{"compound": "Mg4CoO5", "space_group": "P-1", "method": "r2SCAN+U", "avg. spin mag. moment per Co (own + induced) [μ_B]": 3}
{"compound": "CaPd(CO3)2", "space_group": "R-3", "method": "r2SCAN meta-GGA", "avg. spin mag. moment per Pd (own + induced) [μ_B]": 2}
{"compound": "LiCrP2S7", "space_group": "C2", "method": "r2SCAN+rVV10", "avg. spin mag. moment per Cr (own + induced) [μ_B]": 3}
{"compound": "Ag3MnF8", "space_group": "C222", "method": "r2SCAN meta-GGA", "avg. spin mag. moment per Mn (own + induced) [μ_B]": 2}
{"compound": "MgOs2O6", "space_group": "P4_2/mnm", "method": "r2SCAN meta-GGA", "remark": "With all its spins parallel, the crystal lies 145 meV per spin above this order in r2SCAN, which is far less than in the model. So its spins don't follow the model, and none of these values can be relied on", "avg. spin mag. moment per Os (own + induced) [μ_B]": 2}
{"compound": "monoclinic Ba2CuSi2O7", "method": "r2SCAN+U", "avg. spin mag. moment per Cu (own + induced) [μ_B]": 1}
{"compound": "BaRuVO6", "space_group": "P312", "method": "r2SCAN meta-GGA", "avg. spin mag. moment per Ru (own + induced) [μ_B]": 2.9}
{"compound": "Ca2TaWO6", "space_group": "P21/c", "method": "r2SCAN+U", "avg. spin mag. moment per W (own + induced) [μ_B]": 3}
{"compound": "RbGd(NH2)4", "space_group": "C2/c", "method": "r2SCAN meta-GGA", "avg. spin mag. moment per Gd (own + induced) [μ_B]": 7}
{"compound": "KCoO2", "space_group": "P4/nmm", "method": "r2SCAN meta-GGA", "avg. spin mag. moment per Co (own + induced) [μ_B]": 3.78}
{"compound": "matlockite-type GdOCl", "method": "r2SCAN meta-GGA", "avg. spin mag. moment per Gd (own + induced) [μ_B]": 7}
{"compound": "VCrRuSi", "space_group": "F-43m", "method": "r2SCAN meta-GGA", "avg. spin mag. moment per V (own + induced) [μ_B]": 0.53, "avg. spin mag. moment per Cr (own + induced) [μ_B]": 1.53}
{"compound": "C4H9CuNO3", "space_group": "P21/c", "method": "r2SCAN+rVV10", "avg. spin mag. moment per Cu (own + induced) [μ_B]": 1}
{"compound": "Cs8Fe2O7", "space_group": "P21/c", "method": "r2SCAN meta-GGA", "avg. spin mag. moment per Fe (own + induced) [μ_B]": 4.88}